1. CsGaSnTe4 (P4/n, No. 85): r2SCAN+rVV10 cell volume (14 atoms) 568.5 Å³
2. In8Bi3P5 (I-4m2, No. 119): PET-OMat-S (machine-learned potential) cell volume 999.4 Å³, number of atoms in the cell 32
3. Sc3BiN2 (P6_3/mmc, No. 194): PBEsol cell volume (Z = 2) 181.8 Å³, volume per atom 15.15 Å³
4. Cs4CrS4 (I-42m, No. 121): r²SCAN cell volume (18 atoms) 666.9 Å³, volume per atom 37.05 Å³
5. TaNbC2 (Fd-3m, No. 227): PBE cell volume 718.2 Å³, number of formula units Z 16
6. NaMgAs (P4/nmm, No. 129): LDA cell volume 130.8 Å³, number of atoms in the cell 6
7. NbCrN (P4/nmm, No. 129): r2SCAN+rVV10 cell volume (6 atoms) 66.20 Å³, volume per atom 11.03 Å³
8. ZnSiAsP (I2_12_12_1, No. 24): r2SCAN+rVV10 cell volume 319.4 Å³, number of atoms in the cell 16
9. ThZnAsN (R-3m, No. 166): r²SCAN cell volume (hexagonal axes) 467.0 Å³, number of atoms in the cell 24
10. Y5Ti3N8 (R-3m, No. 166): PET-OMat-S (machine-learned potential) cell volume (hexagonal axes, Z = 3) 602.0 Å³
11. NiSO4·H2O (C2/c): r²SCAN cell volume (Z = 4) 341.6 Å³
12. CdHgTl2Cl2 (P-4m2): HSE12 cell volume (6 atoms) 187.7 Å³, volume per atom 31.28 Å³
13. dicesium carbonate (P2_1/c, No. 14): r2SCANh cell volume 506.4 Å³, number of formula units Z 4
14. CdMnCrO4 (P4_122, No. 91): r2SCAN+U cell volume 325.9 Å³, number of atoms in the cell 28, volume per atom 11.64 Å³
15. Zr4BN3 (Pm-3m, No. 221): r²SCAN cell volume (Z = 1) 100.9 Å³
16. tolovkite (IrSbS): PBEsol cell volume 218.6 Å³, number of atoms in the cell 12
17. In4Ga2P3Sb3 (Cm, No. 8): MACE-MPA-0+D3(BJ) (machine-learned potential) cell volume 666.7 Å³, number of formula units Z 2
18. HfTaCrN3 (C2/m): MACE-MPA-0 (machine-learned potential) cell volume (Z = 4) 249.8 Å³
19. Cd3Pb2Se3TeS (Cm): PBEsol cell volume 635.9 Å³, number of formula units Z 2
20. PbHfO2S (P4/mmm): SevenNet-l3i5 (machine-learned potential) cell volume (5 atoms) 88.06 Å³
21. RbLiZnS2 (C2/c): r²SCAN cell volume 446.5 Å³, number of atoms in the cell 20, volume per atom 22.33 Å³
22. antifluorite dimagnesium silicide: LDA cell volume 249.8 Å³, number of atoms in the cell 12
23. strontium aluminum niobate (P4/mmm, No. 123): rSCAN cell volume 121.7 Å³, number of atoms in the cell 10
24. BaPbBr4 (P-1, No. 2): r2SCAN+rVV10 cell volume (Z = 2) 415.8 Å³